Calculated properties

* ordered Mg0.5Zn0.5Se (space group Pmc2_1, #26), Se self-interstitial, in the growth that favours it most: r²SCAN+rVV10 with HSE06 band edges (remark: further charges may be stable) energy of defect formation with the Fermi level at the gap centre 1.15 eV
* ordered AgTe0.5S1.5 (space group Cc, #9), H interstitial defect, in the growth that favours it most: r²SCAN with HSE06 band edges (remark: further charges may be stable) energy of defect formation with the Fermi level at the gap centre 1.19 eV
* NaPrTe2 (space group Fd-3m, #227), vanadium on the Pr site, in the growth that favours it most: r²SCAN+rVV10 with HSE06 band edges energy of defect formation with the Fermi level at the gap centre 0.82 eV
* Ag2BeGeS4 (space group I-4, #82), Er on the Ag site, site 2c at 0 0.5 0.25, in the growth that favours it most: r²SCAN with HSE06 band edges (remark: further charges may be stable) energy of defect formation with the Fermi level at the gap centre 2.36 eV
* chalcopyrite ZnSnN2, Li on the Zn site, in equilibrium with the phases into which the crystal would decompose: r²SCAN with HSE06 band edges energy of defect formation with the Fermi level at the gap centre 1.98 eV
* Mg3Te2Se (space group Cc, #9), N on the Te site, site 4a at 0.39 0.25 0.64, in the growth that favours it most: r²SCAN+rVV10 with HSE06 band edges (remark: further charges may be stable) energy of defect formation with the Fermi level at the gap centre 1.52 eV
* InSiTe3 (space group C2/m, #12), Sb on the Te site, site 8j at 0.24 0.17 0.74, in the growth that favours it most: r²SCAN+rVV10 with HSE06 band edges energy of defect formation with the Fermi level at the gap centre 0.96 eV
* Ba4Hf3O10 (space group I4/mmm, #139), O-site vacancy, site 4e at 0 0 0.07, in the growth that favours it most: r²SCAN with HSE06 band edges (remark: further charges may be stable) energy of defect formation with the Fermi level at the gap centre -1.04 eV
* LiSr2(CN2)Br3 (space group Fd-3m, #227), Br-site vacancy, in the growth that favours it most: r²SCAN with HSE06 band edges energy of defect formation with the Fermi level at the gap centre -0.59 eV
* LaCuS2 (space group P2_1/c, #14), Cu antisite on the La site, in the growth that favours it most: r²SCAN with HSE06 band edges energy of defect formation with the Fermi level at the gap centre 0.93 eV
* Ba2GeO4 (space group P2_1/c, #14), O-site vacancy, site 4e at 0.15 0.18 0.14, in the growth that favours it most: r²SCAN with HSE06 band edges (remark: further charges may be stable) energy of defect formation with the Fermi level at the gap centre 0.40 eV
* 2H-WSe2, O on the Se site, in the growth that favours it most: r²SCAN+rVV10 with HSE06 band edges energy of defect formation with the Fermi level at the gap centre 0.67 eV
* KTaP2O6(P2O7) (space group P2_12_12_1, #19), H interstitial defect, in the growth that favours it most: r²SCAN with HSE06 band edges energy of defect formation with the Fermi level at the gap centre -0.10 eV
* pyrite-type SnO2 (space group Pa-3), O vacancy, in the growth that favours it most: r²SCAN with HSE06 band edges (remark: further charges may be stable) energy of defect formation with the Fermi level at the gap centre -1.34 eV
* KNa2O(OH) (space group I4mm, #107), H self-interstitial, in the growth that favours it most: r²SCAN with HSE06 band edges (remark: further charges may be stable) energy of defect formation with the Fermi level at the gap centre 0.15 eV
* CuAu-I In0.5Al0.5As, Sn on the In site, in the growth that favours it most: r²SCAN+rVV10 with HSE06 band edges energy of defect formation with the Fermi level at the gap centre 0.13 eV